Computed values

r²SCAN run on largely disordered CdRe on amorphous Al2O3 with 4.5 O/nm² between them (remark: a learned potential made the glass) finished: metal work function after separation from the dielectric = 4.648 eV
r²SCAN run on Rh₂HoB₂C (I4/mmm, no. 139) finished: real dielectric function ε1(633 nm) = 2.6, optical dielectric constant (imaginary part, 633 nm) = 18
r²SCAN run on W₃Si₂ (P4/mbm, no. 127) finished: electronic DOS in a window of about ±0.2 eV centered on the Fermi energy = 0.446 states/eV per atom
r²SCAN run on AlNbB₄ (Immm, no. 71) finished: number of electrons in occupied 4d states per Nb atom = 4.2, occupied Nb 4d band center relative to the Fermi level = -4.02 eV, number of electrons in occupied 3p states per Al atom = 1.4, occupied Al 3p band center relative to the Fermi level = -8.10 eV, number of electrons in occupied 2p states per B atom = 2.6, occupied B 2p band center relative to the Fermi level = -5.78 eV